Computed values

r²SCAN run on non-crystalline Al40O60, Os_{Al} defect, mean over sites (remark: the same calculation in HSE06 failed its lab check; a learned potential made the glass) finished: (3+/2+) thermodynamic transition level above the valence band edge = -0.19 eV, (2+/+) thermodynamic transition level above the valence band edge = 1.01 eV, (+/0) thermodynamic transition level above the valence band edge = 2.10 eV, (0/-) thermodynamic transition level above the valence band edge = 2.96 eV
r2SCAN+rVV10 run on C10H22MgO2 in C2/c finished: modulus of rigidity = 6.0 GPa, Young modulus = 15.7 GPa, Poisson's ratio ν = 0.30, calculated density = 1.16 g/cc, hydrostatic bulk modulus = 12.2 GPa, universal anisotropic index = 2.5
HSE06 run on non-crystalline In40O60, Fe_{In} defect, mean over sites (remark: this method failed its lab check; a learned potential made the glass) finished: effective U for charge state 0 = 2.22 eV
r2SCAN with HSE06 band edges run on Zr3Sr2O8 in C2/m, Li_{Sr} defect (remark: further charges may be stable) finished: ZPL (e⁻ capture at q = 0) = 4.31 eV, reorganisation energy λ for electron capture by a centre of charge 0 = 1.43 eV, mean phonon energy E_ph for capture of an electron by the 0 charge state = 49 meV, lower-bound Huang-Rhys factor for capture of an electron by the defect with charge 0 = 29.0, classical energy barrier to non-radiative electron capture by the defect in charge state 0 = 1.44 eV, emission peak energy for radiative electron capture in charge state 0 = 2.88 eV
r2SCAN+rVV10 with HSE06 band edges run on BiVO4(010) (C2/c)/ZnPdF6(01-12) (R-3) heterostructure finished: VBO (BiVO4 − ZnPdF6) = 1.68 eV
r²SCAN run on Li2Sr2Ca2Ge2Te4Se3 in R-3m finished: electronic contribution to the dielectric constant = 8.42
PET-OMat-S (machine-learned potential) run on SnSi7C2Ge6 in R3m, +1.6% biaxial strain in the (0001) plane finished: total energy per atom referenced to zero strain = 5.444 meV atom⁻¹, direction-averaged in-plane stress σ_ip (positive for tension) = 2.729 GPa
r2SCAN+U run on Co2CaF6(11-20) surface in P-31m, terminated by 2 F over F, from the bulk band edges finished: surface IP = 7.09 eV